Task: estimate the DFT-r2SCAN result for Ga5Ru6Mn in #65.
Answer: N(EF) 0.74 per eV per atom

Task: estimate the r2SCAN+rVV10 result for Ca2Ge2Sb in #127.
Answer: N(EF) 0.22 per eV per atom

Task: estimate the DFT-r2SCAN result for AuRh5Zr6 in #71.
Answer: N(EF) 0.91 per eV per atom

Q: What does DFT-r2SCAN give for IrMgCaGe2 in #119?
A: The N(EF) is 0.57 per eV per atom.

Task: estimate the DFT-r2SCAN result for AlAuHf4C2 in #187.
Answer: N(EF) 0.59 per eV per atom

Task: estimate the r2SCAN+rVV10 result for GaEu3P3 in #64.
Answer: N(EF) 0.40 per eV per atom

Task: estimate the DFT-r2SCAN result for Y2Zn3Ge in Pmm2.
Answer: N(EF) 0.51 per eV per atom

Q: What does DFT-r2SCAN give for Pt5InSn in P4/mmm?
A: The N(EF) is 0.40 per eV per atom.

Task: estimate the DFT-r2SCAN result for Zn3Ag2Sr2 in #12.
Answer: N(EF) 0.53 per eV per atom

Q: What does DFT-r2SCAN give for Zn2RhNi6 in #12?
A: The N(EF) is 0.86 per eV per atom.

Task: estimate the DFT-r2SCAN result for Y7SiS5 in Cmcm.
Answer: N(EF) 0.49 per eV per atom

Task: estimate the DFT-r2SCAN result for Mg6La2Si3 in #189.
Answer: N(EF) 0.13 per eV per atom

Task: estimate the DFT-r2SCAN result for Sc6CSe3S2 in #12.
Answer: N(EF) 0.43 per eV per atom

Q: What does DFT-r2SCAN give for ZnAuMg in #63?
A: The N(EF) is 0.29 per eV per atom.

Q: What does DFT-r2SCAN give for Ir4Ca2GeAs3 in #115?
A: The N(EF) is 0.31 per eV per atom.

Q: What does DFT-r2SCAN give for Y8Zn2In in C2/m?
A: The N(EF) is 0.81 per eV per atom.